Calculated properties

Crystal  Space group  Theory  Remark  Result  measured
perovskite dysprosium chromite  -  r²SCAN+U  4f levels left out  energy above hull (E_hull) 0.0 meV atom⁻¹; mass density 7.99 g/cm³; total magnetic moment μ_tot excluding 4f electrons 0.00 μB per formula unit  density = 7850 kg/m³
manganese cobalt arsenide (MnCo6As4)  P-6m2, no. 187  r²SCAN  -  mean Bader basin volume V_Bader of Mn 11.7 Å³; mean Bader basin volume V_Bader of Co 10.9 Å³; mean Bader basin volume V_Bader of As 15.5 Å³  -
C6H16O4SSn  P-1, no. 2  r²SCAN+rVV10  -  energy above hull (E_hull) 148 meV atom⁻¹; atomisation energy per atom 4.07 eV per atom; mass density 1.94 g/cm³; spin-orbit-corrected formation energy per atom -0.442 eV per atom  -
C12H7CuN6O2  P21, no. 4  r²SCAN+rVV10  -  stiffness matrix element C44 6.6 GPa; stiffness matrix element C55 10.8 GPa; stiffness matrix element C66 11.2 GPa; stiffness matrix element C15 1.4 GPa; stiffness matrix element C25 -3.4 GPa; stiffness matrix element C35 10.6 GPa  -